{"formula": "tantalum tetratelluride", "sg": "P4/mcc", "case": "uniaxial strain ε = +1.6% along [001]", "xc": "PBEsol", "lowest optical phonon at the zone centre (negative if imaginary) [cm⁻¹]": 28.24}